Calculations on Sc$_3$Au$_2$Zn$_7$ [R$\bar{3}$m] with r2SCAN meta-GGA yield an imaginary dielectric function ε$_2$ (interband only) at 3 eV of 10 and an imaginary dielectric function ε$_2$ (interband only) at 5 eV of 10.
Calculations on Rb$_2$Ag$_2$ThS$_4$ [C2/m] with HSE06 hybrid DFT yield a calculated band gap E$_g$ of 2.4 eV.
With r2SCAN meta-GGA, we obtain for Zn$_3$GaB$_6$PO$_{12}$ [R3m] an enthalpy of formation of -2.2 eV per atom.
With r²SCAN with HSE06 band edges, we obtain for a Ta atom occupying a Zn lattice site in ZnInGaO$_4$ (indium gallium zinc oxide) [R3m] (in the growth that favours it most) (remark: further charges may be stable) a formation energy in the +3 charge state with the Fermi level at the valence band maximum of -6.75 eV.
With r2SCAN meta-GGA, we obtain for a CoAl$_3$O$_6$(0001) slab [R$\bar{3}$] (no spin) a specific surface energy of 2.5 J/m^2.
With r²SCAN+rVV10, we obtain for a Cs$_3$Nb$_2$Cl$_9$(10$\bar{1}$1) slab [P6$_3$/mmc] (top layer Cl, then Cs, from the bulk band edges) a surface EA of 3.5 eV.
With GAM, we obtain for an Au$_4$Cu$_5$Zn(010) slab [C2/m] (5.8 Å film) an E$_{vac}$ − E$_F$ of 4.5 eV.
Calculations on LaBi3S6 [P21/m] with HSE06 hybrid DFT yield a calculated band gap E$_g$ of 2.0 eV.
With r2SCAN meta-GGA, we obtain for La$_6$AgAu$_3$ [P2$_1$/m] an EFG tensor eigenvalue V$_{zz}$ for Ag of 7.27 ×10²¹ V/m² and a η of the EFG at Ag of 0.57.
With r2SCAN meta-GGA, we obtain for Mn2Co4AlGe [R-3m] a shear modulus of elasticity of 116 GPa, an elastic modulus of 292 GPa, a negative ratio of transverse to axial strain of 0.26, a mass per unit volume of 8.10 g/cm^3, a bulk modulus B of 204 GPa and a universal anisotropy factor A$_U$ of 0.80.
With HSE06 hybrid DFT, we obtain for a missing Se atom in Cd$_4$TeSe$_3$ [R3m] (site 3a at 0 0 0.56) (remark: further charges may be stable) a (+2/0) thermodynamic transition level above the valence band edge of 0.72 eV and a (+2/0) thermodynamic transition level below the conduction band edge of 0.20 eV.
Calculations on CaAu11Ge [C2/m] with r2SCAN meta-GGA yield an ε′(633 nm) of -11 and an imaginary part of the dielectric function at 633 nm of 13.
Calculations on Sr$_2$Rh$_4$GeBi$_3$ [P$\bar{4}$m2] with r2SCAN meta-GGA yield an average net Bader charge per Sr atom of 1.42 e, an average net Bader charge per Rh atom of -0.72 e, an average net Bader charge per Ge atom of -0.06 e and an average net Bader charge per Bi atom of 0.04 e.
With r2SCAN meta-GGA, we obtain for Pt$_3$RhO$_5$ [P4$_2$/mmc] an atomic volume of 12 Å³ per atom.
Calculations on LaCuAu$_4$In$_2$ [R$\bar{3}$m] with r2SCAN meta-GGA yield an orbital-resolved DOS at E$_F$ for La 5d (eV⁻¹ per La atom) of 0.61, an orbital-resolved DOS at E$_F$ for La 4f (eV⁻¹ per La atom) of 0.084, an orbital-resolved DOS at E$_F$ for Cu 3d (eV⁻¹ per Cu atom) of 0.095, an orbital-resolved DOS at E$_F$ for Au 5d (eV⁻¹ per Au atom) of 0.077, an orbital-resolved DOS at E$_F$ for In 5s (eV⁻¹ per In atom) of 0.087 and an orbital-resolved DOS at E$_F$ for In 5p (eV⁻¹ per In atom) of 0.48.
With r²SCAN with HSE06's shift, we obtain for melt-quenched amorphous Si$_{0.53}$Ge$_{0.3}$Al$_{0.17}$O$_{1.915}$ (remark: a learned potential made the glass) a calculated optical band gap (Tauc) of 5.450 eV and an index of refraction at 633 nm of 1.537.
Calculations on a Ru atom occupying an Ir lattice site in La$_3$IrO$_7$ [Cmcm] (1 in 4) with DFT (PBEsol) yield a substitutional energy of -0.9 eV.
Calculations on n-type carriers in Cu$_2$HfSe$_3$ [C2/m] with HSE06 with spin–orbit coupling yield a thermopower at 300 K for a doping level of 1e+18 cm⁻³ of -491 μV/K, a thermopower at 300 K for a doping level of 1e+19 cm⁻³ of -295 μV/K, a thermopower at 300 K for a doping level of 1e+20 cm⁻³ of -124 μV/K and a thermopower at 300 K for a doping level of 1e+21 cm⁻³ of -18 μV/K.
With r2SCAN meta-GGA, we obtain for Ta$_2$Ir$_2$GaSb [I$\bar{4}$2d] a calculated smallest direct gap of 0.94 eV and a calculated band gap with SOC of 0.91 eV.
Calculations on monoclinic Al₄GaInPd₄ [#12] (-2% uniaxial deformation along [001]) with HSE06 hybrid DFT yield a near-Fermi-level density of states (DOS, window half-width ≈ 0.2 eV) of 0.214 states/eV per atom, an E$_{strained}$ − E$_{unstrained}$ of 3.160 meV per atom and a stress along the uniaxial loading direction (positive for tension) of -3.095 GPa.
With PBEsol with spin–orbit coupling, we obtain for TaNb$_2$Sn [P4$_2$/mmc] an unscreened plasma energy ħω_pl of 3.2 eV, a Fermi-surface rms of the electron group velocity of 0.24 ×10⁶ m/s, a density of states at the Fermi level for both spins of 1.24 per eV per atom, an electron–phonon mass-enhancement parameter λ of 1.36, a λ$_{tr}$ of 1.39 and a phonon energy ħω where cumulative λ$_{tr}$(ω) reaches λ$_{tr}$/2 of 13 meV.
Calculations on MnGa$_2$Br$_4$Cl$_4$ [C2/m] with r²SCAN+U+rVV10 shifted to the HSE06 gap yield a RI (long-wavelength limit) of 1.82, an ε$_{inf}$ of 3.33, an index of refraction at 589 nm of 1.86, a double refraction at long wavelengths of 0.061, a double refraction for 589 nm light of 0.066 and a V$_d$ of 33.
Calculations on holes in the valence band of ZnO (zinc oxide) [P6$_3$mc] with r²SCAN with spin–orbit coupling (remark: The undoped crystal's own electrons and holes change the coefficient by 10 μV/K or more up to 10¹⁸ per cm³ at 900 K, and the second set's often at heavier doping and lower temperature too. Those values hang on the gap, and on giving electrons and holes the same relaxation time. r2SCAN usually makes a gap too narrow. HSE06 gives these bands a gap of 2.45 eV) yield a thermopower at 600 K for a doping level of 1e+18 cm⁻³ of 746 μV/K, a thermopower at 600 K for a doping level of 1e+19 cm⁻³ of 548 μV/K, a thermopower at 600 K for a doping level of 1e+20 cm⁻³ of 351 μV/K and a thermopower at 600 K for a doping level of 1e+21 cm⁻³ of 168 μV/K.
Calculations on NaTl$_2$CrBr$_6$ [P2$_1$/c] with r²SCAN+U+rVV10 yield an average atomic basin volume of sodium from Bader analysis of 9.2 Å3, an average atomic basin volume of thallium from Bader analysis of 31.2 Å3, an average atomic basin volume of chromium from Bader analysis of 10.2 Å3 and an average atomic basin volume of bromine from Bader analysis of 34.9 Å3.